pyrochlore europium hafnate by r²SCAN → electrons per atom (filled shells, O 2p) 4.9, band centre from the valence band top (filled shells, O 2p) -2.35 eV
monoclinic Sn(BF4)F (space group No. 9) by r2SCAN and r2SCAN+rVV10 → electronic permittivity 2.42, ionic permittivity 8.55, refractive index 1.56, birefringence 0.047, reflectance below the gap 0.047, electronic polarisability 7.50 Å³ per formula unit
NiTc2O8 (space group C2/m) by r2SCAN+U+rVV10 → net moment 0.0 μB/atom
HZO (HfZrO4) (space group No. 2), O vacancy (V_O) diffusion, ion charge: -2, path: the easiest by r2SCAN on a learned potential's paths → migration barrier 0.91 eV
(110)-oriented cubic Nb4Mn8Sn3Ge surface (space group No. 221) by r²SCAN → surface energy 1.4 J/m2
hexagonal close-packed aluminum, +1.2% shear strain between [1-100] and [0001] by PET-OMAD-S (machine-learned potential) → energy relative to the unstrained cell 0.113 meV/atom, shear stress 0.167 GPa
NaBH4 (space group P42/nmc), Ca on Na's site by r2SCAN with HSE06 band edges → transition level above valence band (+1/0) 6.44 eV, transition level below conduction band (+1/0) 1.18 eV, transition level above valence band (0/-1) 7.18 eV, transition level below conduction band (0/-1) 0.43 eV
chalcopyrite zinc silicon arsenide by AMSET without the carriers' screening of phonons (r2SCAN's bands fitted to HSE06's, with spin-orbit coupling) → mobility of electrons at 900 K by AMSET 113 cm²/(V s), peak power factor with electrons at 900 K by AMSET 72.5 μW/(cm K²), Seebeck coefficient with 10¹⁹ electrons per cm³ at 900 K by AMSET -429 μV/K, peak figure of merit with electrons at 900 K for an assumed lattice 2.25, mobility of electrons at 900 K by AMSET along the second-best axis 118 cm²/(V s), rate at which polar phonons scatter electrons in the pure crystal at 900 K 35.9 per ps
anatase (titanium dioxide), Mg incorporated on the Ti sublattice next to interstitial H (Mg_Ti–H_i) by r²SCAN (remark: the host may rearrange around Mg_Ti–H_i(+1)) → metastable transition level above valence band (+1/0) 0.26 eV
orthorhombic LaCuAs2 (space group No. 42) by r²SCAN → reflectance (450 nm) 47 %, reflectance (550 nm) 47 %, reflectance (633 nm) 44 %, reflectance (650 nm) 44 %
rocksalt titanium carbide (space group No. 225), dilute B incorporated on the C sublattice (BC) by r²SCAN (remark: with a chemical potential of -0.93 eV for the replaced atom) → heat of solution from its element 0.29 eV
orthorhombic BaMnO2Cl (space group No. 63) by r2SCAN+U → mean electron mass 2.60 m_e
monoclinic Sr2V3O9 (space group No. 9) by r2SCAN+U shifted to the HSE06 gap → refractive index at long wavelengths 2.02, electronic permittivity 4.09, refractive index at 589 nm 2.08, birefringence at long wavelengths 0.036, birefringence at 589 nm 0.041, Abbe number 26
hexagonal Ag2HfF6 (space group No. 189), vacancy on the F sublattice (VF), site 3g at 0.66 0 0.5, in the growth that favours it most by r2SCAN with HSE06 band edges → formation energy with Fermi level in mid gap 1.25 eV
tetragonal ThNAt (space group No. 129) by PET-MAD-S 1.6+D3(BJ) (machine-learned potential) (remark: without LO-TO splitting) → top optical phonon 513 cm-1
Sr2AgGaN (space group P21/m) by r²SCAN → volume 24 Å³/atom
rhombohedral Sr4Se3S (space group No. 166), interstitial Sr (Sr_i), in the growth that favours it most by r2SCAN+rVV10 with HSE06 band edges (remark: further charges may be stable) → formation energy with Fermi level at valence band top (charge +2) -1.11 eV, formation energy with Fermi level at valence band top (charge +1) 1.79 eV
tetragonal BaPt2S3 (space group No. 92), p-type carriers by r2SCAN+SOC (remark: The undoped crystal's own electrons and holes change the coefficient by 10 μV/K or more up to 10¹⁸ per cm³ at 900 K, and the second set's often at heavier doping and lower temperature too. Those values hang on the gap, and on giving electrons and holes the same relaxation time. r2SCAN usually makes a gap too narrow) → Seebeck coefficient at 300 K (doping 1e+18 per cm³) 520 μV/K, Seebeck coefficient at 300 K (doping 1e+19 per cm³) 325 μV/K, Seebeck coefficient at 300 K (doping 1e+20 per cm³) 151 μV/K, Seebeck coefficient at 300 K (doping 1e+21 per cm³) 79 μV/K
BaTiP2S8 (space group P-3) by r²SCAN → shear modulus 26.0 GPa, Young's modulus 63.0 GPa, Poisson ratio 0.21, density 3.14 g/cm³, hydrostatic bulk modulus 35.6 GPa, universal anisotropy index 0.59
MoP2(111) (Cmc21) on As2S3(010) (P21/c) by r2SCAN+rVV10 (remark: this method failed a lab check: work of separation) → work of separation 0.76 J/m²
orthorhombic La2Cu3Sn (space group No. 69) by r²SCAN → absorption of a small sphere in water (400 to 700 nm) 24 μm²/μm³, absorption of a small sphere in water (700 to 1350 nm) 6.5 μm²/μm³
orthorhombic Ga2CrTeO8 (space group No. 65), +2.4% biaxial strain in the (001) plane by r²SCAN → net moment 0.2 μB/atom
Ta2C(01-11) (P-3m1) on SrHfO3(010) (Pnma) by r2SCAN+rVV10 (remark: this method failed a lab check: work of separation) → work of separation 2.05 J/m²
rhombohedral Al4Hf2ZrC6 (space group No. 166), neutral antisite Zr on the Hf sublattice (ZrHf), 52-atom cell, from the pure elements by r²SCAN → defect formation energy 0.1 eV